Simulation summary

SnO<sub>2</sub> (110)/ScAlCO (01-12) interface; r²SCAN+rVV10 with HSE06 band edges; VBO (SnO<sub>2</sub> relative to ScAlCO): -2.96 eV; CBO (SnO<sub>2</sub> relative to ScAlCO): -1.27 eV
Pnma TaVO5(100) on Pmc21 AlInN2(110) [wurtzite (10-10)]; r²SCAN+rVV10 with HSE06 band edges; VBO (TaVO<sub>5</sub> relative to AlInN<sub>2</sub>): -2.60 eV; CBO (TaVO<sub>5</sub> relative to AlInN<sub>2</sub>): -1.62 eV
cubic CdS (100)/MgSiAs<sub>2</sub> (001) interface, lattice match 2; r²SCAN+rVV10 with dielectric-dependent hybrid r²SCAN band edges (remark: not checked against measurements); VBO (CdS relative to MgSiAs<sub>2</sub>): -1.07 eV; CBO (CdS relative to MgSiAs<sub>2</sub>): -0.44 eV
K<sub>3</sub>Bi (10-10)/SiSe<sub>2</sub> (110) interface; r²SCAN+rVV10 with HSE06 band edges; VBO (K<sub>3</sub>Bi relative to SiSe<sub>2</sub>): 2.39 eV
YInO<sub>3</sub> (10-10)/Lu<sub>2</sub>SiO<sub>5</sub> (10-1) interface; r²SCAN+rVV10 with HSE06 band edges; VBO (YInO<sub>3</sub> relative to Lu<sub>2</sub>SiO<sub>5</sub>): 0.24 eV; CBO (YInO<sub>3</sub> relative to Lu<sub>2</sub>SiO<sub>5</sub>): -2.70 eV
PbSe (100)/B<sub>4</sub>C (010) interface; r²SCAN+rVV10 with HSE06 band edges; VBO (PbSe relative to B<sub>4</sub>C): 1.47 eV
ZnGeAs<sub>2</sub> (110)/AlGaAs<sub>2</sub> (100) [zincblende (110)] interface; r²SCAN+rVV10 with HSE06 band edges (remark: not checked against measurements); VBO (ZnGeAs<sub>2</sub> relative to AlGaAs<sub>2</sub>): 0.38 eV; CBO (ZnGeAs<sub>2</sub> relative to AlGaAs<sub>2</sub>): -0.35 eV
In<sub>4</sub>Se<sub>3</sub> (010)/PbZrO<sub>3</sub> (100) interface; r²SCAN+rVV10 with HSE06 band edges; VBO (In<sub>4</sub>Se<sub>3</sub> relative to PbZrO<sub>3</sub>): 2.77 eV; CBO (In<sub>4</sub>Se<sub>3</sub> relative to PbZrO<sub>3</sub>): -0.136 eV